r2SCAN+D3(BJ) gives H6O2ICl in R3m a unit cell volume (hexagonal axes) of 412.5 Å³ and a number of atoms in the cell of 30.